DFT results

CoNbTe$_{2}$ [P2$_{1}$/c] by PBEsol+DMFT at 600 K with a fixed double counting, paramagnetic -> gap in the paramagnetic DMFT spectral function 0.0 eV, DMFT quasiparticle mass enhancement m*/m$_{b}$ 1.4, DMFT electronic specific heat coefficient per formula unit 12.2 mJ/(mol K²), highest DMFT-calculated instantaneous local moment along the quantization axis 1.75 μB, largest long-time local moment (z component, paramagnetic DMFT) 0.4 μB
LiCrSiO4 [Imma], element: Li by r²SCAN+U -> mean binding energy of the Li 4.93 eV per atom, mean voltage for removing all the Li 4.93 V, swelling with the Li, against the emptied crystal 5.4 %, energy above rivals with all the Li removed 305 meV per atom, mean voltage of taking out all its Li 4.93 V